DFT results

Q: What does r²SCANh give for ReAl15Ag16Se24S8 (space group P1, #1)?
A: The calculated energy band gap is 1.38 eV.